{"formula": "La₂Dy₃Ge₄", "sg": "P2₁/c", "xc": "phonons alone in r²SCAN, at 300 K", "electron mean free path λ at 300 K (r2SCAN) [nm]": 1.9}